Computed values

orthorhombic ScAlN2(100) [wurtzite (11-20)]/anosovite-type Ta3N5(001) stack / r2SCAN+rVV10 with HSE06 band edges / valence band discontinuity ΔE_v (positive if higher in ScAlN2) 0.52 eV / conduction band discontinuity ΔE_c (positive if higher in ScAlN2) 2.49 eV
F-43m ZnTe(110) on I-42d CuGaS2(110) / r2SCAN+rVV10 with HSE06 band edges / valence band discontinuity ΔE_v (positive if higher in ZnTe) 0.168 eV / conduction band discontinuity ΔE_c (positive if higher in ZnTe) 0.0181 eV